First-principles data

Compound, Symmetry, Case, Theory, Remark, Result
Cd5Zn2Se3Te4, P1, -, HISS, -, calculated largest spacing between adjacent energy levels near the Fermi level 1.816 eV; calculated gap between the highest occupied and lowest unoccupied levels 1.816 eV
β-Ca₃Al₂N₄, -, "point defect O_N, site 8f at 0.16 0.07 0.58", r²SCAN with HSE06 band edges, -, charge-state transition level (1+/0) referenced to the VBM 3.69 eV; charge-state transition level (1+/0) under the CBM 0.06 eV
K₂BaCr₂O₈, "R3̄m, no. 166", holes in the valence band, HSE06 + spin-orbit coupling, -, Seebeck coefficient S at T = 900 K and doping concentration 1e+18 cm⁻³ 831 μV/K; Seebeck coefficient S at T = 900 K and doping concentration 1e+19 cm⁻³ 632 μV/K; Seebeck coefficient S at T = 900 K and doping concentration 1e+20 cm⁻³ 435 μV/K; Seebeck coefficient S at T = 900 K and doping concentration 1e+21 cm⁻³ 243 μV/K
NaGaTe₂, "I4/mcm, no. 140", -, r²SCAN+rVV10, -, compression modulus 27 GPa
Na₅Cu₃Ti₄O₁₂, "C2/m, no. 12", -, r²SCAN+U, -, G 56 GPa; E 144 GPa
Ca₃Pd₃Ga₈, "C2/m, no. 12", -, DFT-r2SCAN, -, imaginary part of the interband dielectric function at 0.5 eV 73; imaginary part of the interband dielectric function at 0.75 eV 55; imaginary part of the interband dielectric function at 1 eV 48; imaginary part of the interband dielectric function at 1.25 eV 40; imaginary part of the interband dielectric function at 1.5 eV 28; imaginary part of the interband dielectric function at 2 eV 23
ZnPt3O6, Cmmm, temperature: 300, DFT-PBEsol, -, "phonon contribution to the thermal conductivity along c at 300 K (Peierls–Boltzmann equation, GGA-PBEsol) 29.93 W m⁻¹ K⁻¹"
K₂Mn(SO₄)F₃, "Pbcn, no. 60", -, r²SCAN+U, -, minimum sulfur–oxygen bond distance d_min 1.46 Å; minimum manganese–fluorine bond distance d_min 1.82 Å; minimum potassium–oxygen bond distance d_min 2.69 Å
C₁₃H₁₈Cl₂FeN₄O, "P1, no. 1", -, r²SCAN+rVV10, -, energy above the hull (EAH) 175 meV/atom; E_coh 4.63 eV/atom; crystal density 1.59 g/cm³
Ti₂N, "P3̄m1, no. 164", -, DFT-PBEsol, without LO-TO splitting, top zone-centre optical mode 593 cm-1
Sn₂GePb, "I4̄2d, no. 122", +0.75% uniaxial strain along [001], TM, -, calculated E_gap 0.0 eV
YIr₂Ga₅, "Immm, no. 71", -, DFT-r2SCAN, -, N(E_F) including spin-orbit coupling 0.36 per eV per atom
NaCaMnBr₅, "C2/c, no. 15", -, r²SCAN+U+rVV10, -, electron effective mass at 18° from [101] 0.41 m0; effective electron mass in the b direction 0.42 m0; electron effective mass at 11° from [101̄] 0.48 m0
In2SbAs, P-4m2, -, r²SCAN+rVV10, -, thermal expansion coefficient along the a axis at 300 K 5.4 ppm/°C; α_b (300 K) 5.4 ppm/°C; axial thermal expansivity α_c at 300 K 4.7 ppm/°C
YTaCo₂, "P4/mmm, no. 123", -, DFT-r2SCAN, -, magnetic moment per atom 0.0 μB/atom
BaAu₂Al, "P6₃/mmc, no. 194", -, DFT-r2SCAN, -, volume 26 Å³/atom